First-principles data

Compound & Space group & Theory & Result \\
\hline
trigonal SrLaCu$_2$Sb$_2$ & P$\bar{3}$m1 & LDA & volume of the unit cell 143.6 Å³; number of atoms in the cell 6 \\
orthorhombic PbSnO$_3$ & Amm2 & PBEsol & volume of the unit cell 138.1 Å³; number of formula units Z 2; volume per atom 13.81 Å³ \\
triclinic Pb$_5$Ta$_2$O$_8$I$_4$ & P1 & r2SCAN+rVV10 & volume of the unit cell 428.6 Å³; number of atoms in the cell 19 \\
monoclinic Cs$_2$PbCrCl$_6$ & C2/c & r2SCAN+U+rVV10 & volume of the unit cell (Z = 4) 1211 Å³ \\
triclinic CsRbK$_2$PdPtTe$_4$ & P1 & HSE06 & volume of the unit cell (Z = 1) 354.1 Å³ \\
orthorhombic Zn$_2$CuGaSe$_4$ & Amm2 & PBEsol & volume of the unit cell 354.3 Å³; number of atoms in the cell 16 \\
monoclinic ordered CdSn$_{0.5}$Ge$_{0.5}$P$_{1.5}$As$_{0.5}$ & Pm & PBEsol & volume of the unit cell 393.8 Å³; number of atoms in the cell 16 \\
orthorhombic ZnPb$_4$SSe$_4$ & Imm2 & PET-MAD-S 1.6 (machine-learned potential) & volume of the unit cell (20 atoms) 535.2 Å³ \\
orthorhombic CdMnTi$_2$O$_6$ & Pmc2$_1$ & PBE+U & volume of the unit cell 221.6 Å³; number of atoms in the cell 20 \\
orthorhombic CaNb$_2$O$_6$ & Aea2 & r2SCAN+rVV10 & volume of the unit cell 443.9 Å³; number of formula units Z 4 \\
kesterite Cu$_2$MgSnSe$_4$ & - & r2SCAN & volume of the unit cell (16 atoms) 383.5 Å³; volume per atom 23.97 Å³ \\
tetragonal TaSbS$_5$ & I4mm & MACE-MPA-0 (machine-learned potential) & volume of the unit cell 496.6 Å³; number of formula units Z 2 \\
Ag2ZnSnS4 & Pc & r2SCAN & volume of the unit cell (16 atoms) 368.5 Å³ \\
tetragonal Sr$_2$SeTe & P4/mmm & PET-MAD-S 1.6 (machine-learned potential) & volume of the unit cell 136.6 Å³; number of formula units Z 1; volume per atom 34.16 Å³ \\
tetragonal BaSr$_3$Zr$_4$O$_{12}$ & P$\bar{4}$2m & PBEsol & volume of the unit cell 279.3 Å³; number of formula units Z 1 \\
triclinic GaTaO$_4$ & P1 & HSE06 & volume of the unit cell (24 atoms) 258.1 Å³; volume per atom 10.76 Å³ \\
FeRh5Ga4 & P4/mmm & PBEsol & volume of the unit cell (10 atoms) 133.1 Å³; volume per atom 13.31 Å³ \\
monoclinic PbHfF$_7$ & Pm & PBE & volume of the unit cell 310.5 Å³; number of formula units Z 2; volume per atom 17.25 Å³ \\
hexagonal ZrZnSn & P6$_3$/mmc & PBEsol & volume of the unit cell (Z = 2) 114.8 Å³; volume per atom 19.13 Å³ \\
GdVO4 & I41/amd & r2SCAN, at 300 K with vibrations & volume of the unit cell 332.2 Å³; number of atoms in the cell 24 \\
triclinic Sr$_2$YBiSe$_5$ & P$\bar{1}$ & r2SCAN & volume of the unit cell (18 atoms) 565.7 Å³ \\
orthorhombic La$_3$HfSc$_2$Ga$_6$ & Cmmm & HISS & volume of the unit cell (Z = 2) 535.9 Å³ \\
tetragonal Ti$_2$W & I4/mmm & BEEF-vdW & volume of the unit cell (6 atoms) 99.90 Å³ \\
rhombohedral InAlZnO$_4$ & R3m & MACE-MPA-0 (machine-learned potential) & volume of the unit cell (hexagonal axes, 21 atoms) 244.3 Å³ \\